Rh₀.₇₄₆Co₀.₂₅₄ (Fm3̄m, No. 225), randomly substituted solid solution by r2SCAN meta-GGA -> mixing energy 41.1 meV/atom, interaction parameter 0.217 eV per shared site, net spin moment 0.81 μB/atom, density 11.54 g/cm³, volume above Vegard's law 2.0 %
Ca₀.₅Ba₁.₅CuO₃ (Immm, No. 71), randomly substituted solid solution by r2SCAN meta-GGA -> mixing energy 41.8 meV/atom, interaction parameter 0.669 eV per shared site, net spin moment 0.00 μB/atom, density 5.86 g/cm³, volume above Vegard's law 0.9 %
Mo0.65Hf0.35Se2 (R3m), random alloy by r2SCAN+rVV10 -> mixing energy 70.3 meV/atom, interaction parameter 0.927 eV per shared site, net spin moment 0.03 μB/atom, density 7.11 g/cm³, volume above Vegard's law -0.8 %
YGa₀.₂₆₇Si₀.₇₃₃ (Cmcm, No. 63), randomly substituted solid solution by r2SCAN meta-GGA -> mixing energy -12.3 meV/atom, interaction parameter -0.126 eV per shared site, net spin moment 0.00 μB/atom, density 4.77 g/cm³, volume above Vegard's law 0.0 %
Cu₂ZnSi₀.₇₅Sn₀.₂₅S₄ (Pmn2₁, No. 31), randomly substituted solid solution by r2SCAN meta-GGA -> mixing energy 5.8 meV/atom, interaction parameter 0.248 eV per shared site, density 4.19 g/cm³, volume above Vegard's law 0.0 %
Ge0.75Mg0.25Se (Immm), random alloy by r2SCAN+rVV10 (remark: The cell didn't keep the structure that is given, since the atoms of one kind of site moved 0.13 Å together, so its values are those of a distorted form; The semilocal gap was 0.16 eV narrower at other k-points than at the end members' valleys, so the gap is too wide by about that) -> mixing energy 50.3 meV/atom, interaction parameter 0.537 eV per shared site, density 5.22 g/cm³, volume above Vegard's law -2.7 %
Pb₀.₀₆₁Hg₀.₉₃₉Te (F4̄3m, No. 216), randomly substituted solid solution by r2SCAN+rVV10 (remark: The cell didn't keep the structure that is given, since its atoms moved up to 2.0 Å from their sites, so its values are those of a distorted form; The semilocal gap was 0.24 eV narrower at other k-points than at the end members' valleys, so the gap is too wide by about that) -> mixing energy 4.8 meV/atom, interaction parameter 0.168 eV per shared site, density 7.84 g/cm³, volume above Vegard's law -1.7 %
YMg0.733Au0.267 (Pm-3m), random alloy by r2SCAN meta-GGA -> mixing energy 7.3 meV/atom, interaction parameter 0.074 eV per shared site, density 5.03 g/cm³, volume above Vegard's law -0.6 %
ZnSn0.375Si0.625P2 (I-42d), random alloy by r2SCAN meta-GGA -> mixing energy 16.3 meV/atom, interaction parameter 0.279 eV per shared site, density 3.88 g/cm³, volume above Vegard's law 0.0 %
Mg₀.₇₆₇Cd₀.₂₃₃CN₂ (R3̄m, No. 166), randomly substituted solid solution by r2SCAN meta-GGA -> mixing energy 6.4 meV/atom, interaction parameter 0.143 eV per shared site, density 3.09 g/cm³, volume above Vegard's law 0.1 %
Cu₀.₇₅Mg₀.₂₅WO₄ (P2/c, No. 13), randomly substituted solid solution by r2SCAN meta-GGA (remark: The cell didn't keep the structure that is given, since it was strained by 6%, so its values are those of a distorted form) -> mixing energy 6.5 meV/atom, interaction parameter 0.209 eV per shared site, density 7.58 g/cm³
Cu₂GeTe₀.₇₃₃S₂.₂₆₇ (Imm2, No. 44), randomly substituted solid solution by r2SCAN+rVV10 -> mixing energy 32.7 meV/atom, interaction parameter 0.354 eV per shared site, density 5.09 g/cm³, volume above Vegard's law 0.0 %
Y1.8Sc0.2Si2O7 (C2/m), random alloy by r2SCAN meta-GGA -> mixing energy 2.5 meV/atom, interaction parameter 0.152 eV per shared site, density 3.96 g/cm³, volume above Vegard's law -0.1 %
Nb2.25Mo0.75B2 (P4/mbm), random alloy by r2SCAN meta-GGA -> mixing energy -21.6 meV/atom, interaction parameter -0.192 eV per shared site, density 8.15 g/cm³, volume above Vegard's law -0.1 %
LuAs₀.₅V₀.₅O₄ (I4₁/amd, No. 141), randomly substituted solid solution by r2SCAN meta-GGA -> mixing energy -0.5 meV/atom, interaction parameter -0.013 eV per shared site, density 6.60 g/cm³, volume above Vegard's law 0.0 %
Sr2Ru0.467Rh0.533O4 (I4/mmm), random alloy by r2SCAN meta-GGA -> mixing energy -27.8 meV/atom, interaction parameter -0.781 eV per shared site, net spin moment 0.21 μB/atom, density 5.88 g/cm³, volume above Vegard's law 0.6 %
Ni₀.₅Fe₁.₅MnAl (I4/mmm, No. 139), randomly substituted solid solution by r2SCAN meta-GGA -> mixing energy 20.9 meV/atom, interaction parameter 0.222 eV per shared site, net spin moment 1.83 μB/atom, density 6.41 g/cm³, volume above Vegard's law 0.5 %
Ca₀.₇₅Y₀.₂₅B₆ (Pm3̄m, No. 221), randomly substituted solid solution by r2SCAN meta-GGA -> mixing energy -7.4 meV/atom, interaction parameter -0.275 eV per shared site, density 2.78 g/cm³, volume above Vegard's law -0.3 %
Sc₁.₂₅Zr₃.₇₅Si₃ (P6₃/mcm, No. 193), randomly substituted solid solution by r2SCAN meta-GGA -> mixing energy 8.6 meV/atom, interaction parameter 0.073 eV per shared site, density 5.18 g/cm³, volume above Vegard's law -0.3 %
WSe₀.₅Te₁.₅ (P6₃/mmc, No. 194), randomly substituted solid solution by r2SCAN+rVV10 -> mixing energy 13.3 meV/atom, interaction parameter 0.106 eV per shared site, density 9.34 g/cm³, volume above Vegard's law 0.9 %
SrGe₀.₇₅Nb₀.₂₅O₃ (Pm3̄m, No. 221), randomly substituted solid solution by r2SCAN meta-GGA -> mixing energy -1.3 meV/atom, interaction parameter -0.034 eV per shared site, density 5.90 g/cm³, volume above Vegard's law 4.3 %
Gd₁.₂₅La₀.₇₅O₃ (Ia3̄, No. 206), randomly substituted solid solution by r2SCAN meta-GGA -> mixing energy 12.9 meV/atom, interaction parameter 0.138 eV per shared site, density 6.93 g/cm³, volume above Vegard's law 0.0 %
ZnAl₀.₅V₁.₅O₄ (I4₁/a, No. 88), randomly substituted solid solution by r2SCAN+U -> mixing energy 10.5 meV/atom, interaction parameter 0.197 eV per shared site, density 5.03 g/cm³
AgIn0.375Ga0.625Se2 (I-42d), random alloy by r2SCAN+rVV10 -> mixing energy 3.0 meV/atom, interaction parameter 0.051 eV per shared site, density 5.72 g/cm³, volume above Vegard's law -0.1 %